- MgLi2SiSe4 (I-42m): PET-OMAD-S (machine-learned potential) bulk elastic modulus 37 GPa
- Mg$_2$LaCu$_2$ (I4/mmm, tetragonal), lattice parameters set to Mg$_2$LaPt$_2$ values: HSE06 mean density of states in a window of roughly ±0.2 eV centred on E$_F$ 0.581 states/eV per atom